Computed values

Task: estimate the r²SCAN result for Fe3Ir8 (space group C2/m, #12).
Answer: compression modulus 303 GPa